{"formula": "Cd2Si2PSb2As", "sg": "C2", "xc": "HSE06", "unit cell volume [Å³]": 419.5, "number of formula units Z": 2, "volume per atom [Å³]": 26.22}
{"formula": "Li4HfS4", "sg": "I-42m", "xc": "r2SCAN", "cell volume V [Å³]": 396.1, "number of atoms in the cell": 18}
{"formula": "cubic GeTe", "sg": "No. 225", "xc": "r2SCAN", "unit cell volume (8 atoms) [Å³]": 213.4}
{"formula": "Pd2TiO4", "sg": "P2/m", "xc": "HSEsol", "unit cell volume (Z = 4) [Å³]": 311.4}
{"formula": "Sb4Se3", "sg": "R-3m", "xc": "r2SCAN", "unit cell volume (hexagonal axes) [Å³]": 622.1, "number of atoms in the cell": 21, "volume per atom [Å³]": 29.63}
{"formula": "Fe2O14P4Sr", "sg": "No. 2", "xc": "HSE06", "unit cell volume [Å³]": 260.8, "number of formula units Z": 1}
{"formula": "PtGaGe (platinum gallium germanide)", "sg": "No. 216", "xc": "r2SCAN", "unit cell volume [Å³]": 212.5, "number of formula units Z": 4}
{"formula": "HfPt5Al4", "sg": "P4/mmm", "xc": "PBEsol", "volume of the conventional unit cell [Å³]": 149.7, "number of atoms in the cell": 10}
{"formula": "AgBrF4", "sg": "No. 140", "xc": "r2SCAN+rVV10", "unit-cell volume [Å³]": 354.5, "number of atoms in the cell": 24}
{"formula": "Eu2PBr", "sg": "R-3m", "xc": "MACE-MPA-0 (machine-learned potential)", "cell volume V (hexagonal axes) [Å³]": 354.8, "number of formula units Z": 3}
{"formula": "InCuBi2O2S2", "sg": "P-4m2", "xc": "r2SCAN+D3(BJ)", "cell volume V [Å³]": 146.2, "number of atoms in the cell": 8}
{"formula": "As2BaMnO2SrZn2", "sg": "No. 107", "xc": "PBEsol", "cell volume [Å³]": 320.3, "number of atoms in the cell": 18}
{"formula": "Hg2SiSe2S2", "sg": "P1", "xc": "r2SCAN", "cell volume [Å³]": 175.0, "number of formula units Z": 1}
{"formula": "Cs2AuScCl6 (cesium gold scandium chloride)", "sg": "No. 164", "xc": "PBE", "volume of the unit cell [Å³]": 311.7, "number of atoms in the cell": 10}
{"formula": "Gd8Al7MoO24 (gadolinium aluminum molybdenum oxide)", "sg": "No. 2", "xc": "r2SCAN", "unit-cell volume [Å³]": 427.2, "number of formula units Z": 1, "volume per atom [Å³]": 10.68}
{"formula": "H4Mg4PRa4Sb3", "sg": "No. 156", "xc": "r2SCAN", "conventional cell volume [Å³]": 420.9, "number of atoms in the cell": 16, "volume per atom [Å³]": 26.31}
{"formula": "Zr2AlIn intermetallic", "sg": "No. 139", "xc": "MACE-MPA-0 (machine-learned potential)", "volume of the conventional unit cell [Å³]": 165.8, "number of atoms in the cell": 8}
{"formula": "BaSr3Cl8 (barium strontium chloride)", "sg": "No. 221", "xc": "PBE", "unit-cell volume [Å³]": 366.7, "number of atoms in the cell": 12}
{"formula": "RbKSn2Sb2 (rubidium potassium tin antimonide)", "sg": "No. 99", "xc": "vdW-DF2", "unit cell volume [Å³]": 258.0, "number of formula units Z": 1}
{"formula": "Cu3Si (copper silicide)", "sg": "No. 187", "xc": "RPBE", "volume of the unit cell [Å³]": 51.32, "number of formula units Z": 1}
{"formula": "Cd2SSe2TeZn2", "sg": "No. 1", "xc": "HISS", "unit cell volume [Å³]": 207.5, "number of formula units Z": 1}
{"formula": "Ta2NbIr intermetallic", "sg": "No. 123", "xc": "r2SCAN-L", "volume of the conventional unit cell [Å³]": 68.01, "number of atoms in the cell": 4}
{"formula": "SSeZn2", "sg": "No. 156", "xc": "r2SCAN", "conventional cell volume [Å³]": 84.56, "number of atoms in the cell": 4}
{"formula": "CaCu2NSi2", "sg": "No. 69", "xc": "PBEsol", "cell volume (24 atoms) [Å³]": 347.8}
{"formula": "CoC2O4·2H2O", "sg": "C2/c", "xc": "r2SCAN+U+rVV10", "cell volume V [Å³]": 465.4, "number of atoms in the cell": 52}
{"formula": "La8Ge5Sb", "sg": "I-4", "xc": "r2SCAN", "cell volume V [Å³]": 844.8, "number of atoms in the cell": 28}
{"formula": "LaSc2BiO6", "sg": "R32", "xc": "r2SCAN", "unit cell volume (hexagonal axes, 30 atoms) [Å³]": 396.0}
{"formula": "BeBrF4Li3", "sg": "No. 160", "xc": "r2SCAN", "volume of the unit cell (hexagonal axes) [Å³]": 375.8, "number of formula units Z": 3}
{"formula": "KLaS4 (potassium lanthanum sulfide)", "sg": "No. 125", "xc": "r2SCAN+rVV10", "unit cell volume [Å³]": 297.6, "number of formula units Z": 2}
{"formula": "Mn3Co3GaGe (manganese cobalt gallium germanide)", "sg": "No. 99", "xc": "optB86b-vdW", "cell volume V [Å³]": 93.35, "number of atoms in the cell": 8, "volume per atom [Å³]": 11.67}
{"formula": "In8PbSn2", "sg": "I4/mmm", "xc": "PBEsol", "volume of the conventional unit cell [Å³]": 577.3, "number of atoms in the cell": 22}
{"formula": "Sc6ZrN7 (scandium zirconium nitride)", "sg": "No. 12", "xc": "r2SCAN", "volume of the conventional unit cell [Å³]": 320.6, "number of atoms in the cell": 28}